DFT results

r²SCAN+U run on FeV3O8 in Cm finished: shear modulus = 64.7 GPa, Young's modulus (Y) = 170 GPa, ν = 0.32, mass per unit volume = 4.04 g/cm^3, inverse volume compressibility = 154 GPa, universal elastic anisotropy index = 0.38
HSE06 run on Ge2Sb2SeTe4 in Cm, (010) surface, 11.8 Å film (remark: doubtful: it includes the strain energy of another functional's geometry) finished: E_surf = 0.03 J/m²
r²SCAN+rVV10 run on W2MoTe2Se4 in P-6m2 (remark: without LO-TO splitting) finished: highest optical phonon frequency at Γ = 302 cm-1
HSE06 run on HfZr2 in P6/mmm finished: lowest ω_opt(Γ) (< 0 if imaginary) = 102.3 cm-1